First-principles data

compound & space group & functional & remark & result \\
\hline
In2SnS & Pmn21 & r²SCAN & - & volume of the unit cell (8 atoms) 248.6 Å³ \\
lithium hydroxide & P4/nmm, #129 & SevenNet-l3i5+D3(BJ) (machine-learned potential) & - & volume of the unit cell (Z = 2) 50.19 Å³ \\
cobalt digermanide & C2/m, #12 & r²SCAN & - & volume of the conventional unit cell 171.2 Å³; number of formula units Z 4 \\
antimony selenoiodide & Pnma, #62 & r2SCAN+rVV10 & - & unit cell volume (12 atoms) 406.8 Å³ \\
strontium manganese nitride SrMnN & P4$_2$/mmc, #131 & r²SCAN & - & cell volume 111.7 Å³; number of formula units Z 2 \\
intermetallic MnIr$_2$Sn & Fm$\bar{3}$m, #225 & GGA-PBEsol & - & unit cell volume 244.4 Å³; number of formula units Z 4 \\
lanarkite (Pb$_2$SO$_5$) & - & r²SCAN & - & conventional cell volume (Z = 4) 503.2 Å³; volume per atom 15.72 Å³ \\
potassium barium antimonide KBaSb & F$\bar{4}$3m, #216 & r²SCAN & - & unit-cell volume 561.2 Å³; number of atoms in the cell 12 \\
intermetallic Y$_2$ZnAl & Fm$\bar{3}$m, #225 & SevenNet-0 (machine-learned potential) & - & unit-cell volume 374.8 Å³; number of formula units Z 4 \\
AlB$_5$N$_5$P & P3m1, #156 & r2SCAN+D3(BJ) & - & unit cell volume (12 atoms) 119.8 Å³ \\
intermetallic Pt$_2$Pd$_3$Ni$_3$ & Pmmm, #47 & r²SCAN & doubtful & volume of the conventional unit cell (8 atoms) 108.5 Å³; volume per atom 13.56 Å³ \\
intermetallic La$_3$Zn$_2$ & I4/mmm, #139 & SOGGA & - & unit cell volume 263.6 Å³; number of formula units Z 2 \\
CaAgTeCl & C2/m & r2SCAN+D3(BJ) & - & cell volume V 418.2 Å³; number of atoms in the cell 16 \\
bismuth indium oxide BiInO$_2$ & R$\bar{3}$m, #166 & r2SCAN+rVV10 & - & unit-cell volume (hexagonal axes) 199.4 Å³; number of formula units Z 3 \\
V2PtNi3 & P4/mmm & HSE & - & unit cell volume 72.38 Å³; number of formula units Z 1 \\
scandium indium gallium nitride Sc$_2$In$_3$GaN$_6$ & P4mm, #99 & GGA-PBE & - & unit cell volume 145.2 Å³; number of formula units Z 1 \\
BaSrNb2O6 & Fm-3m & r²SCAN & - & conventional cell volume (40 atoms) 539.2 Å³ \\
Rb2TeCl3Br3 & R3m & PET-OMAD-S+D3(BJ) (machine-learned potential) & - & cell volume V (hexagonal axes, Z = 3) 801.9 Å³ \\
intermetallic FeIr$_2$Al$_3$ & P4/mmm, #123 & HSE & - & unit cell volume 75.78 Å³; number of atoms in the cell 6; volume per atom 12.63 Å³ \\
beta-tin nitride & P6$_3$/m, #176 & r²SCAN & - & cell volume V 233.6 Å³; number of formula units Z 2; volume per atom 16.69 Å³ \\
intermetallic Li$_3$Zn & Fm$\bar{3}$m, #225 & PET-OMat-S (machine-learned potential) & - & unit cell volume 261.5 Å³; number of atoms in the cell 16 \\
scandium nickel carbide ScNiC$_2$ & P4/nmm, #129 & r²SCAN & - & volume of the unit cell (Z = 2) 81.20 Å³ \\
niobium vanadium titanium oxide NbVTi$_2$O$_8$ & C222, #21 & GGA-PBEsol & - & unit-cell volume (Z = 2) 279.0 Å³; volume per atom 11.62 Å³ \\
Na2PdCl6 & P21/c & r2SCAN+rVV10 & - & cell volume V 399.8 Å³; number of formula units Z 2; volume per atom 22.21 Å³ \\